Calculated properties

At the r2SCAN level, TiTc₄Al in Cmmm shows an energy above hull of 0.0 meV/atom, a cohesive energy of 6.04 eV/atom, a states at Fermi level of 0.38 per eV per atom, an unenhanced Sommerfeld coefficient of 5.40 mJ/(mol K²) and a density of 9.05 g/cm³.
According to PBEsol+DMFT, Ti4C3 in I4/mmm has an electronic heat capacity coefficient γ of 6.580 mJ/(mol K²).
At the PBEsol+DMFT level, Sr₂RuCdO₆ in C2/m shows an electronic heat capacity coefficient γ of 77.26 mJ/(mol K²).
According to r2SCAN, Ni₆Al₂B in Fm3̄m has an energy above hull of 13 meV/atom, a cohesive energy of 5.04 eV/atom, a states at Fermi level of 0.53 per eV per atom, an unenhanced Sommerfeld coefficient of 11.25 mJ/(mol K²) and a density of 7.24 g/cm³.
At the r²SCAN+U level, Ce₆PuO₁₂ in R3̄ shows an energy above hull of 0.0 meV/atom, a states at Fermi level of 1.36 per eV per atom, an unenhanced Sommerfeld coefficient of 61.0 mJ/(mol K²), a density of 7.15 g/cm³ and a states at Fermi level with spin-orbit coupling of 1.36 per eV per atom.
At the r2SCAN level, Zr2V2GeSi in P4mm shows an energy above hull of 0.0 meV/atom, a cohesive energy of 5.66 eV/atom, a states at Fermi level of 0.43 per eV per atom, an unenhanced Sommerfeld coefficient of 6.06 mJ/(mol K²) and a density of 6.40 g/cm³.
At the r²SCAN, quasi-harmonic to first order, at constant pressure, with the electrons' part, if any level, Hf₃TiAl₃ in P6mm shows a heat capacity at constant pressure at 300 K by r2SCAN of 163.1 J/(mol K).
According to r2SCAN, Ni₄PdZn₅ in P4/mmm has an energy above hull of 18 meV/atom, a cohesive energy of 3.31 eV/atom, a states at Fermi level of 0.43 per eV per atom, an unenhanced Sommerfeld coefficient of 10.1 mJ/(mol K²) and a density of 9.22 g/cm³.
At the r2SCAN level, CaMg₄Ga₂ in Cmmm shows an energy above hull of 12 meV/atom, a cohesive energy of 2.33 eV/atom, a states at Fermi level of 0.36 per eV per atom, an unenhanced Sommerfeld coefficient of 5.88 mJ/(mol K²) and a density of 2.89 g/cm³.
At the r²SCAN, quasi-harmonic to first order, at constant pressure, with the electrons' part, if any level, Ca₈Y₇Bi₈GaSe₃₂ in Cm shows a heat capacity at constant pressure at 300 K by r2SCAN of 1366 J/(mol K).
At the r2SCAN level, Sc₅SbAs₄ in I4/m shows an energy above hull of 28 meV/atom, a cohesive energy of 4.89 eV/atom, a states at Fermi level of 0.12 per eV per atom, an unenhanced Sommerfeld coefficient of 2.8 mJ/(mol K²), a density of 4.99 g/cm³ and a formation energy with spin-orbit coupling of -1.472 eV/atom.
According to r2SCAN, OsSbTe in P2₁/c has an isochoric heat capacity (50 K) of 20.4 J/(mol K), an isochoric heat capacity (100 K) of 49.2 J/(mol K), an isochoric heat capacity (200 K) of 66.9 J/(mol K), an isochoric heat capacity (298 K) of 71.1 J/(mol K), an isochoric heat capacity (600 K) of 73.8 J/(mol K) and an isochoric heat capacity (1000 K) of 74.4 J/(mol K).
At the r²SCAN+U level, Ca₂FeRhO₆ in P2₁/c shows an energy above hull of 7 meV/atom, a states at Fermi level of 0.21 per eV per atom, an unenhanced Sommerfeld coefficient of 4.9 mJ/(mol K²) and a density of 4.95 g/cm³.
At the PBEsol+DMFT level, CaRh₂AlSi in I4mm (at 5 GPa) shows an electronic heat capacity coefficient γ of 4.685 mJ/(mol K²).
At the r²SCAN+rVV10 level, C₅H₆LiN₃O₃ in P2₁/c shows an isochoric heat capacity (50 K) of 34 J/(mol K), an isochoric heat capacity (100 K) of 76 J/(mol K), an isochoric heat capacity (200 K) of 140 J/(mol K), an isochoric heat capacity (298 K) of 193 J/(mol K), an isochoric heat capacity (600 K) of 299 J/(mol K) and an isochoric heat capacity (1000 K) of 362 J/(mol K).
According to r2SCAN, NaBiF₆ in R3̄ has a vibrational entropy (50 K) of 37.6 J/(mol K), a vibrational entropy (100 K) of 89.6 J/(mol K), a vibrational entropy (200 K) of 176.0 J/(mol K), a vibrational entropy (298 K) of 240.0 J/(mol K), a vibrational entropy (600 K) of 367.2 J/(mol K) and a vibrational entropy (1000 K) of 466.4 J/(mol K).
At the r2SCAN level, Rb4Hg3F12 in R-3m shows an energy above hull of 7 meV/atom, a cohesive energy of 2.88 eV/atom, a states at Fermi level of 0.27 per eV per atom, an unenhanced Sommerfeld coefficient of 12.0 mJ/(mol K²), a density of 5.82 g/cm³ and a formation energy with spin-orbit coupling of -2.093 eV/atom.
According to r²SCAN+U, Cu₃Ru₄O₁₂ in Im3̄ has an energy above hull of 0.0 meV/atom, a states at Fermi level of 0.25 per eV per atom, an unenhanced Sommerfeld coefficient of 11.0 mJ/(mol K²) and a density of 6.56 g/cm³.
At the PBEsol+DMFT level, Ti₃Au in P4/mmm shows an electronic heat capacity coefficient γ of 14.240 mJ/(mol K²).
According to r2SCAN, BaZrPt in P4/nmm has an energy above hull of 53 meV/atom, a cohesive energy of 5.22 eV/atom, a states at Fermi level of 0.92 per eV per atom, an unenhanced Sommerfeld coefficient of 6.48 mJ/(mol K²), a density of 8.13 g/cm³ and a formation energy with spin-orbit coupling of -0.750 eV/atom.
At the r2SCAN level, ZrNiSb in P6̄m2 shows an energy above hull of 138 meV/atom, a cohesive energy of 4.88 eV/atom, a states at Fermi level of 0.75 per eV per atom, an unenhanced Sommerfeld coefficient of 5.28 mJ/(mol K²), a density of 8.08 g/cm³ and a formation energy with spin-orbit coupling of -0.587 eV/atom.
At the r2SCAN level, YPdSn in P6̄2m shows an energy above hull of 5 meV/atom, a cohesive energy of 4.81 eV/atom, a states at Fermi level of 0.33 per eV per atom, an unenhanced Sommerfeld coefficient of 2.34 mJ/(mol K²), a density of 8.00 g/cm³ and a formation energy with spin-orbit coupling of -0.981 eV/atom.
According to r²SCAN, quasi-harmonic to first order, at constant pressure, with the electrons' part, if any, MgCu₂Zn in Fm3̄m has a heat capacity at constant pressure at 300 K by r2SCAN of 98.4 J/(mol K).
Experiment gives LaMg (Pm-3m) a Sommerfeld coefficient of 6.8 mJ/(mol K²) (specific heat). According to r²SCAN with the coupling to phonons, B2 LaMg in Pm3̄m has a Sommerfeld coefficient γ in r2SCAN of 8.69 mJ/(mol K²).